Compound; Symmetry; Theory; Result
PtHfTeSe6; P1, No. 1; r²SCAN+rVV10; unit cell volume (Z = 6) 1438 Å³
CdSb6S8I4; P-1; r²SCAN+rVV10; "unit cell volume 546.2 Å³; number of formula units Z 1"
La2Ru12Si7 (lanthanum ruthenium silicide); P-6, No. 174; r²SCAN; "cell volume 318.4 Å³; number of atoms in the cell 21"
cubic zirconium(III) nitride; -; PBE; "volume of the conventional unit cell 97.10 Å³; number of formula units Z 4"
ordered Sc0.5Al0.5N; I41/amd, No. 141; PBEsol; "conventional cell volume (16 atoms) 158.0 Å³; volume per atom 9.876 Å³"
Ti2Pd3Ag intermetallic; P4/mmm, No. 123; EAM (force field); unit cell volume (Z = 1) 98.17 Å³
Cd10SSe9; Cm, No. 8; Stillinger-Weber (force field); "cell volume V 1095 Å³; number of formula units Z 2"
LaSeO; Cmce; PBEsol; "unit-cell volume 486.4 Å³; number of formula units Z 8"
TiS2 (titanium disulphide); P-3m1, No. 164; PBE+D3(BJ); "volume of the conventional unit cell 53.72 Å³; number of formula units Z 1"
MnTiF6 (manganese fluorotitanate); P-1, No. 2; r²SCAN; "cell volume V 110.4 Å³; number of atoms in the cell 8"
CoNi3Si8 (cobalt nickel silicide); P4/mmm, No. 123; MACE-MPA-0 (machine-learned potential); "cell volume V 159.7 Å³; number of formula units Z 1"
β-SbO2; C2/c; PET-MAD-S 1.6 (machine-learned potential); "conventional cell volume 309.0 Å³; number of atoms in the cell 24"
LaC (lanthanum carbide); I4/mmm, No. 139; r²SCAN+rVV10; "unit cell volume 80.88 Å³; number of formula units Z 2; volume per atom 20.22 Å³"
Hf2NCl2; R-3m; rev-vdW-DF2; cell volume V (hexagonal axes, Z = 3) 260.7 Å³
TiO2 (titanium(IV) oxide); P3121, No. 152; PBEsol; "cell volume V 177.2 Å³; number of atoms in the cell 9; volume per atom 19.69 Å³"
Al8Te2Se3S3; Cm, No. 8; r²SCAN+D3(BJ); "unit cell volume 809.5 Å³; number of formula units Z 2"
Fe4CoAs4 (iron cobalt arsenide); I4/m, No. 87; PBEsol; "cell volume V (18 atoms) 236.8 Å³; volume per atom 13.15 Å³"
Zn2TeSe; P-4m2; PET-MAD-S 1.6 (machine-learned potential); "conventional cell volume 102.2 Å³; number of formula units Z 1"
GaCr5S8; Cm; r²SCAN; "conventional cell volume (Z = 2) 517.7 Å³; volume per atom 18.49 Å³"
NbIn5Al intermetallic; Pmm2, No. 25; r²SCAN; cell volume (Z = 11) 1813 Å³
Bi2TiAlO6; R3; MACE-MPA-0 (machine-learned potential); "volume of the conventional unit cell (hexagonal axes) 361.8 Å³; number of formula units Z 3"
CuFe intermetallic; R-3m, No. 166; CHGNet 0.3.0 (machine-learned potential); "unit cell volume (hexagonal axes, Z = 3) 70.45 Å³; volume per atom 11.74 Å³"
Cd3Zn2Se2S2Te; Imm2, No. 44; optB88-vdW; "unit cell volume (20 atoms) 538.3 Å³; volume per atom 26.91 Å³"
Na9ScMo6O24 (sodium scandium molybdenum oxide); R-3, No. 148; r²SCAN; "unit-cell volume (hexagonal axes) 3686 Å³; number of formula units Z 6"